Simulation summary

MgZn2C3N6 [C2/m]; DFT (r2SCAN); mean nearest-neighbour (NN) distance of magnesium for a coordination number of 6 2.187 Å; mean nearest-neighbour (NN) distance of zinc for a coordination number of 6 2.179 Å